Reported measurements

When PrNi2 (C15, Fd-3m, 24 atoms per cell) is measured, the unit cell volume is 386.9 Å³, or 16.12 Å³ per atom.